Calculations on Ti$_{19.1}$Nb$_{12.2}$O$_{68.7}$ glass with r2SCAN+rVV10 (remark: a learned potential made the glass; this method failed its lab check; its conductivities tend to be low) yield an Allen-Feldman thermal conductivity at 100 K of 0.468 W/mK, an Allen-Feldman thermal conductivity at 150 K of 0.668 W/mK, an Allen-Feldman thermal conductivity at 200 K of 0.812 W/mK, an Allen-Feldman thermal conductivity at 250 K of 0.916 W/mK, an Allen-Feldman thermal conductivity at 400 K of 1.09 W/mK and an Allen-Feldman thermal conductivity at 500 K of 1.14 W/mK.

With hybrid DFT (HSE06), we obtain for K2ZnGeS4 (I-4) a calculated E$_{g}$^dir of 3.63 eV and a bandgap calculated with spin–orbit coupling (SOC) of 3.63 eV.

Calculations on LaGe3N5 (P212121) with hybrid DFT (HSE06) yield a calculated E$_{g}$^dir of 3.96 eV and a bandgap calculated with spin–orbit coupling (SOC) of 3.96 eV.

Calculations on ZnInAlTe3Se (P1) with HSE06 + SOC yield an intrinsic Seebeck coefficient along the direction of highest electrical conductivity at 900 K of -2 uV/K, an intrinsic S at T = 900 K along the principal axis with the second-largest σ of -271 uV/K and a Seebeck coefficient S of the undoped material at 900 K along the principal axis of lowest conductivity of -434 uV/K.

With DFT (r2SCAN), we obtain for BaCe$_{2}$CuS$_{5}$ (I4/mcm) a formation enthalpy of -2.0 eV atom⁻¹.

With DFT (r2SCAN), we obtain for NbNiIrAl (I$\bar{4}$m2) a Ni NQCC (absolute value) of 27.5 MHz, a maximum nickel nuclear quadrupole resonance (NQR) frequency of 13.7 MHz, a principal component of the electric field gradient at the aluminum site of 1.38 ×10²¹ V/m², a η of the EFG at Al of 0.00, an Al NQCC (absolute value) of 4.89 MHz and a maximum aluminum nuclear quadrupole resonance (NQR) frequency of 1.47 MHz.

Calculations on CsNaHgS$_{2}$ (I$\bar{4}$m2) with mBJ yield a reciprocal of the direction-averaged inverse hole effective mass of 1.092 m_e.

Calculations on BaAgSeF (P4/nmm) with DFT (r2SCAN) yield a m$_{e}$* of 0.36 m_e.

Calculations on LaVSe4 (P-1) with r2SCAN+rVV10 shifted to the HSE06 gap yield a zero-frequency electronic refractive index of 2.77, an ion-clamped dielectric constant of 7.66, a n(589 nm) of 3.46, a birefringence Δn at long wavelengths of 0.224, a refractive-index anisotropy at 589 nm of 0.660 and a photon energy hν at the 1 per micron onset of direct absorption of 2.04 eV.

Calculations on Hf$_{2}$NbSe$_{2}$Te$_{4}$ (P3m1) (under uniaxial strain of +1.5% in the [11$\bar{2}$0] direction, other dimensions fixed) with rVV10 yield a lowest Γ-point phonon frequency excluding acoustic modes (imaginary reported as negative) of 17.51 cm-1.

Calculations on single-layer α-In$_{2}$Se$_{3}$ (tetrahedral In down) supported on ZrC(100) with r2SCAN+rVV10 yield a work per unit area to rigidly separate the interface of 0.419 J/m2, a vertical separation d$_{z}$ at the interface of 3.16 Å, a WF of the contact of 4.05 eV and a change in E$_{vac}$ after adding the 2D layer of 1.46 eV.

Calculations on C6H4N2Se (P21/c) (at 3 GPa) with r2SCAN+D3(BJ) yield a lowest Γ-point phonon frequency excluding acoustic modes (imaginary reported as negative) of 39.53 cm-1.

Calculations on the (010) face of IrPdB (Fdd2) (top layer B, then IrPd) with DFT (r2SCAN) yield a WF of 5.3 eV.

With r2SCAN shifted to the HSE06 gap, we obtain for Cs2LiLaF6 (Fm-3m) a zero-frequency electronic refractive index of 1.52, an ion-clamped dielectric constant of 2.31, a n(589 nm) of 1.53, an Abbe's number of 93, a photon energy hν at the 1 per micron onset of direct absorption of 9.62 eV and a calculated absorption threshold measured from the band-gap energy of 0.43 eV.

With DFT (r2SCAN), we obtain for AgSb (P-1) a lightness in the CIE L*a*b* color space of 81, a color coordinate a* of -1, a yellowness (b*) of -1 and a CIE 1976 a,b chroma of 2.

With r2SCAN+U, we obtain for NaTlPuBr6 (P-31c) a fully spin-polarised energy range at the top of the valence band of 0.12 eV and a width of the fully spin-polarized energy window above the CBM of 1.23 eV.

Calculations on CrGaF4 (C2/c) with DFT (r2SCAN) yield a cell parameter a of 12.76 Å, a unit cell dimension b of 4.879 Å and a c-axis length of 5.385 Å.

With r2SCAN+rVV10, we obtain for the (110) face of LiMgSbO$_{4}$ (Imma) (remark: may be polar) a surface energy per unit area of 1.4 J/m2.

Calculations on NaNp$_{2}$Br$_{8}$ (P$\bar{1}$) with r2SCAN+rVV10 yield a mean atomic volume of 33 Å³/atom.

With r2SCAN+rVV10, we obtain for orthorhombic Ba$_{2}$ZnBi$_{2}$(010) covered by cubic LuRh$_{2}$(100) (remark: this method failed a lab check: work of separation) an interface separation energy of 1.98 J/m2.

With SevenNet-l3i5 (machine-learned potential), we obtain for RbAgAsCl$_{6}$ (C2) a mean atomic volume of 32 Å³/atom.

Calculations on Hf$_{2}$Zr$_{3}$TaCu$_{2}$ (I4mm) with PET-OMat-S (machine-learned potential) yield a bulk modulus K of 113 GPa.

Calculations on ordered Hf$_{0.5}$Ti$_{1.5}$Pt$_{3}$ (Amm2) with DFT (r2SCAN) yield an average bond length from Ti to its 14 closest atoms of 2.958 Å.

Calculations on Li2Nb4O11 (C2/c) with r2SCAN shifted to the HSE06 gap yield a photon energy hν at the 1 per micron onset of direct absorption of 4.38 eV, a calculated absorption threshold measured from the band-gap energy of 0.25 eV, a photon energy hν at the 10 per micron onset of direct absorption of 4.55 eV, a direct contribution to the absorption coefficient at 589 nm of 0.00 per μm and an ideal solar conversion efficiency of a 0.5 micron thick PV cell without phonon-assisted absorption of 0.0 %.

With DFT (r2SCAN), we obtain for Ge substituting for Sb in CaCu2Sb2O4Se2 (C2/m) (1 in 8) (remark: doubtful: it includes the strain energy of another functional's geometry) a substitution energy of 0.6 eV.

With r2SCAN+rVV10, we obtain for GaSbS (Cmc2$_{1}$) a hyperbolic window width of 2.31 eV and an average interband ε₂ between 800 and 2500 nm of 8.1.

Calculations on stannite Cu$_{2}$ZnSiTe$_{4}$ (I$\bar{4}$2m) with DD-r2SCANH with spin-orbit coupling yield a DD-r2SCANH minimum direct gap minus fundamental gap of 0.11 eV.

Calculations on a Cs antisite on the Cd site in CsYCdSe$_{3}$ (Cmcm) (under the most favorable growth conditions for the defect) with r2SCAN+rVV10 with HSE06 band edges yield a defect formation energy at the valence band maximum (q = +3) of 2.29 eV, a defect formation energy at the valence band maximum (q = +1) of 2.01 eV, a defect formation energy at the valence band maximum (q = 0) of 2.98 eV and a defect formation energy at the valence band maximum (q = -1) of 4.01 eV.

With r2SCAN+rVV10, we obtain for Bi$_{5}$Nb$_{3}$O$_{15}$ (Pnc2) a calculated E$_{gap}$ of 1.7 eV.

With DFT (r2SCAN), we obtain for YPtCuGe$_{2}$ (I$\bar{4}$m2) a C$_{abs}$/V of a small sphere in water (400–700 nm) of 17 μm²/μm³ and a C$_{abs}$/V of a small sphere in water (700–1350 nm) of 7.5 μm²/μm³.

Calculations on CuCd$_{3}$Br$_{8}$ (C2/m) with r2SCAN+rVV10 yield an energy cost of exfoliation per unit area (ΔE$_{exf}$) of 12.9 meV/Å², an energy of exfoliation of 57 meV atom⁻¹, a monolayer E$_{vac}$ − E$_{VBM}$ of 7.11 eV and an electron affinity (EA) of a single layer of 6.21 eV.

With DFT-PBEsol, we obtain for rhombohedral Bi (R$\bar{3}$m) a C33 of 43.21 GPa, a C44 of 10.79 GPa, a Voigt-Reuss-Hill Poisson ratio ν$_{VRH}$ of 0.334, a polycrystalline longitudinal elastic wave velocity v$_{l}$ of 2.408 km/s, an aggregate shear-wave velocity V$_{S}$ of 1.203 km/s and a Debye temperature derived from elastic moduli of 123.5 K. As measured, Bi (R-3m) has a C33 of 37 GPa (trigonal, single crystal, 298 K), a C44 of 11.3 GPa (single crystal, 293 K, ultrasonic), a Poisson's ratio of 0.332 (A7), a longitudinal speed of sound of 2.18 km/s (polycrystal, 293 K), a transverse speed of sound of 1140 m/s (α-As type) and a Debye temperature of 120 K (moderate-temperature value).